At the r²SCAN level, Ca3Ge2In3Ir (space group #189) shows a minimum Ir–In interatomic distance of 2.83 Å, a minimum In–Ge interatomic distance of 2.84 Å and a minimum Ca–Ir interatomic distance of 3.03 Å.

At the r2SCAN+rVV10 level, Fd-3m YPt2(110) on I4/mmm Rb2CaH4(001) shows a shortest distance across the interface of 1.68 Å and an interface dipole potential of 3.35 eV.

According to SG4, CGaNbZr (space group #164) has an atomic volume of 15.3 Å³ per atom.

According to r²SCAN, niobium gallium carbide (space group #160) has a crystal density of 7.717 g cm⁻³, a mean nearest-neighbour distance of 2.343 Å, a lattice parameter a of 3.112 Å and an average distance d_avg from Nb to the 3 nearest atoms of 2.185 Å. Experiment gives Nb2GaC (P63/mmc) a density of 7.73 g/cm³.

At the r2SCANh, of the electrons alone, at long wavelengths level, strontium pyroborate (space group #14) shows a double refraction of 0.086 and a refractive index of 1.632.

According to HSE06+BSE, C10H24P2O4 (space group #12) (under 2 GPa) has a binding energy of the first direct exciton of 2.716 eV.

At the r²SCAN level, NS2Y3 (space group #164) shows an ε1 at 633 nm of -3.9 and an Im(ε) at 633 nm of 1.7.

According to r²SCAN, Hf2TiAlN (space group P4/mmm) has an average Bader volume of Hf of 16.4 Å³, an average Bader volume of Ti of 12.3 Å³, an average Bader volume of Al of 22.8 Å³ and an average Bader volume of N of 11.5 Å³.

At the r2SCAN+rVV10 level, BeHg3Se4 (space group #121) shows an enthalpy of formation of -0.39 eV atom⁻¹.

According to r2SCAN+rVV10, Cs2ZrAg2Po4 (space group C222) has a n(Po 6p) per atom summed over filled states of 4.7 and an occupied Po 6p band centre relative to the VBM of -1.97 eV.

At the r2SCAN shifted to the HSE06 gap level, LiGaAs2O7 (space group C2) shows a n(0) of 1.77, an ion-clamped dielectric constant of 3.13, a refractive index at a wavelength of 589 nm of 1.79, a birefringence Δn at long wavelengths of 0.046, a birefringence value (Δn) at λ = 589 nm of 0.047 and a constringence of 51.

According to HSE, Pd3Al (space group P63/mmc) (remark: without LO-TO splitting) has a highest optical phonon frequency at Γ of 240 1/cm.

According to r2SCAN+rVV10, Ca2Sb3Sr3 (space group #193) has a n(Sb 5s) per atom summed over filled states of 1.8, an occupied Sb 5s band centre relative to EF of -9.32 eV, a n(Sb 5p) per atom summed over filled states of 4.9 and an occupied Sb 5p band centre relative to EF of -2.46 eV.

At the r2SCAN+DMFT at 600 K level, Ba10Cu5O17 (space group P-1) shows a smaller of the magnetic-ion shares of the valence and conduction band edge states in DMFT, taken as 0 when no gap exists or a wide band sets it of 0.00 %.

According to r²SCAN, GeS2Sc3 (space group #164) has an enthalpy of formation of -1.71 eV atom⁻¹.

At the r²SCAN level, NiZrS2 (space group Pnma) shows a reflectivity for light of wavelength 450 nm of 37 %, a reflectivity for light of wavelength 550 nm of 37 %, a reflectivity for light of wavelength 633 nm of 42 % and a reflectivity for light of wavelength 650 nm of 42 %.

According to r²SCAN, BaLi2O7Pu2 (space group #139) has a minimum Pu–O interatomic distance of 1.99 Å, a minimum Li–O interatomic distance of 2.18 Å and a minimum Ba–O interatomic distance of 2.93 Å.

At the r2SCAN+rVV10 level, amorphous HfYAlLaO$_{x}$N$_{y}$ (Hf:Y:Al:La = 59:27:9:5, O:N = 88:12) (remark: a learned potential made the glass) shows a mass per unit volume of 7.789 g cm⁻³, an elastic modulus of 138.489 GPa, a mean cationic coordination number ⟨CN⟩ of 6.162, an average nearest-neighbor bond length of 2.173 Å and a formation energy of -3.466 eV atom⁻¹.

According to r²SCAN, HfPd5Zr2 (space group #55) has a D(EF) of 0.62 per eV per atom.

At the r²SCAN level, the 57Fe Mössbauer parameters of ordered FeSe0.5S1.5 (space group #6) shows a mean IS (rel. to alpha-iron) of 0.29 mm/s.

According to r²SCAN, the (001) facet of FePTi (space group #62) (terminated by Ti over P) has a surface energy of 2.29 J m⁻².

According to r2SCAN+SOC, ordered Sn0.125Ge0.875Te (space group #160) (remark: The undoped crystal's own electrons and holes change the coefficient by 10 μV/K or more up to 10¹⁸ per cm³ at 600 K and up to 10¹⁹ at 900 K, and the second set's often at heavier doping and lower temperature too. Those values hang on the gap, and on giving electrons and holes the same relaxation time. r2SCAN usually makes a gap too narrow. HSE06 gives these bands a gap of 0.53 eV) has an intrinsic electrical conductivity divided by the relaxation time at room temperature of 0.0014 ×10¹⁸ per Ω m s, an intrinsic electrical conductivity divided by the relaxation time at 600 K of 0.19 ×10¹⁸ per Ω m s and an intrinsic electrical conductivity divided by the relaxation time at 900 K of 1.4 ×10¹⁸ per Ω m s.

According to r²SCAN, SC16 copper(I) chloride has an energy above the hull (EAH) of 77 meV atom⁻¹, an atomisation energy per atom of 3.13 eV atom⁻¹ and a crystal density of 4.76 g cm⁻³. In experiments on CuCl (F-43m), the cohesive energy is 3.16 eV per atom (heats of formation). In experiments on CuCl (phase not stated), the density is 4.14 g/cm³ (cubic crystals).

According to r²SCAN, Ba2Zr3O8 (space group C2/m) (at 300 K) has a cubic force at classical thermal amplitudes (% of harmonic) of 15, a percentage of the inverse lifetime of heat-carrying phonons due to four-phonon collisions of 4 and a Wigner coherence term as a percentage of total κL of 7.

According to r²SCAN, Ta3W4 (space group I4/mmm) has an unscreened intraband plasma energy of 6.83 eV, a smallest eigenvalue of the unscreened plasma frequency tensor of 6.15 eV, a LSPR quality factor −ε′/ε″ (λ = 633 nm) of 0.05, a solar-weighted absorptance of an optically thick sample of 37 %, a visible light transmittance of a 10 nm film of 21 % and a width of the energy range where the principal components of Re ε differ in sign of 0.00 eV.

At the r2SCAN+rVV10 shifted to the HSE06 gap level, Br2I4NbTl2 (space group #12) shows a calculated optical absorption onset relative to Eg of 0.34 eV, a direct absorption onset at α = 10 μm⁻¹ of 2.63 eV, a direct optical absorption coefficient α at λ = 589 nm of 0.69 per μm and a photovoltaic efficiency limit of a 0.5 μm film from direct optical transitions of 12.3 %.

According to r2SCAN with HSE06 band edges, Hf2Ga on top of InP (001) (remark: this method failed its lab check) has an n-type SBH of 0.31 eV and a p-type SBH of 1.03 eV.

At the AMSET without the carriers' screening of phonons (r2SCAN's bands fitted to HSE06's, with spin-orbit coupling) level, NaZnSnSb (space group P212121) (temperature: 600, bands: hse06, carriers: holes, doping: 19) shows a S (AMSET, p = 10¹⁹ cm⁻³, T = 600 K) of 335 uV/K, a maximum p-type power factor at 600 K from AMSET of 27.2 μW/(cm K²), a peak thermoelectric power factor (PF) for holes along the most favorable axis calculated with AMSET at 600 K of 47.1 μW/(cm K²), a best-to-worst-axis S²σ ratio at 600 K from AMSET, at the hole concentration that maximises the best-axis S²σ of 3.3 and a peak p-type ZT at 600 K with an assumed lattice thermal conductivity of 0.76.

According to r²SCAN, Al2IrLa (space group #63) (remark: metallic, and in good metals electrons carry most of the heat) has a B/G of 2.45, a longitudinal speed of sound of 4.17 km s⁻¹, a transverse speed of sound of 2.14 km s⁻¹, a Debye velocity of 2.40 km s⁻¹, a Debye temperature TD of 259 K and a lower limit of lattice thermal conductivity of 0.62 W/(m·K).

At the DFT-LDA level, CoSiV (space group #216) (+2.4% biaxial strain parallel to (001), zero out-of-plane strain) shows a softest optical mode frequency at q = 0 (negative if unstable) of 281.4 1/cm.

According to r2SCAN+rVV10, CeCl3·7H2O (space group #2) has a pressure coefficient of the band gap dE_g/dP of -5.1 meV/GPa, a calculated change in band gap per unit volumetric strain of 0.14 eV, a calculated rate of change of the minimum vertical gap with the natural logarithm of volume of 0.10 eV and a bulk modulus of 26.5 GPa.

According to r2SCAN+rVV10, Fr2AgBr4 (space group I4/mmm) has an electric field gradient Vzz at Fr of 1.60 ×10²¹ V/m², an EFG asymmetry parameter η at the Fr site of 0.00, an electric field gradient Vzz at Ag of -4.55 ×10²¹ V/m² and an EFG asymmetry parameter η at the Ag site of 0.00.